monoclinic As1 Au4 Ga2 Li8 P1 (space group Pm) | GGA-PBEsol | unit cell volume: 230.7 Å³ | number of formula units Z: 1
tetragonal strontium titanium tin oxide (Sr2TiSnO6) (space group I4/m) | GGA-PBEsol | unit cell volume (Z = 2): 250.4 Å³
wurtzite ZnSe (space group P63mc) | PET-MAD-S 1.6 (machine-learned potential) | unit cell volume: 91.14 Å³ | number of formula units Z: 2
triclinic B2 Na6 S1 Se5 (space group P1) | GGA-PBEsol | unit cell volume: 319.2 Å³ | number of formula units Z: 1
hexagonal potassium lithium selenide (K5LiSe3) (space group P-62m) | revPBE+D3(BJ) | unit cell volume (9 atoms): 301.3 Å³ | volume per atom: 33.48 Å³
YP (space group Fm-3m) | BLYP | unit cell volume (Z = 4): 190.8 Å³
monoclinic Ga1 Mg1 Se2 Te2 Tl1 (space group C2) | r²SCAN | unit cell volume (14 atoms): 434.6 Å³
orthorhombic chromium(IV) oxide (CrO2) (space group Pbca) | r²SCAN | unit cell volume: 235.7 Å³ | number of atoms in the cell: 24 | volume per atom: 9.820 Å³
monoclinic copper nickel oxide (CuNiO2) (space group C2/m) | r²SCAN (remark: doubtful) | unit cell volume: 76.27 Å³ | number of atoms in the cell: 8
cubic lithium hexafluorophosphate (LiPF6) (space group Fm-3m) | GGA-PBEsol | unit cell volume (Z = 4): 392.3 Å³ | volume per atom: 12.26 Å³
tetragonal YV2Al4 intermetallic (space group I4/mmm) | PET-OMat-S (machine-learned potential) | unit cell volume (Z = 2): 236.2 Å³ | volume per atom: 16.87 Å³
tetragonal Au2 O2 Se1 (space group I4/mmm) | MACE-MPA-0 (machine-learned potential) | unit cell volume (Z = 2): 138.9 Å³
triclinic F11 H8 N3 O2 Zn8 (space group P1) | HSE | unit cell volume: 370.6 Å³ | number of formula units Z: 1
stibnite antimony(III) sulfide (space group Pnma) | r2SCAN+rVV10 | unit cell volume (Z = 4): 494.6 Å³
rhombohedral Cs1 Sb1 Te2 (space group R3m) | PET-OMat-S (machine-learned potential) | unit cell volume (hexagonal axes, 12 atoms): 488.1 Å³
wolframite-type FeMoO4 (space group P2/c) | r²SCAN | unit cell volume: 128.3 Å³ | number of formula units Z: 2 | volume per atom: 10.69 Å³
bronze-phase titania | r2SCAN+rVV10 | unit cell volume: 283.9 Å³ | number of formula units Z: 8 | volume per atom: 11.83 Å³
trigonal indium gallium aluminum antimonide (InGaAlSb3) (space group P3m1) | GGA-PBE | unit cell volume (Z = 1): 194.9 Å³
LaRu4Sb12 (space group Im-3) | HSE | unit cell volume: 797.0 Å³ | number of atoms in the cell: 34
half-Heusler LiMgSb (space group F-43m) | r2SCAN+rVV10 | unit cell volume: 286.2 Å³ | number of atoms in the cell: 12
orthorhombic erbium iridium boride (ErIrB4) (space group Pbam) | r²SCAN | unit cell volume: 241.9 Å³ | number of formula units Z: 4
trigonal C2 Pb1 Si1 (space group P3m1) | GGA-PBE | unit cell volume: 57.30 Å³ | number of atoms in the cell: 4
cubic Mo3Pb intermetallic (space group Pm-3n) | MACE-MPA-0 (machine-learned potential) | unit cell volume: 136.4 Å³ | number of formula units Z: 2 | volume per atom: 17.05 Å³
Sn5Ge4Si3 (space group P3m1) | LDA | unit cell volume: 315.9 Å³ | number of formula units Z: 1